DFT results

Compound; Symmetry; Method; Result
Hf3ZrO8; #71; DFT (PBE); "volume of the conventional unit cell 306.9 Å³; number of formula units Z 2; volume per atom 12.79 Å³"
C40 niobium disilicide; #181; DFT (PBE); "cell volume (9 atoms) 132.9 Å³; volume per atom 14.76 Å³"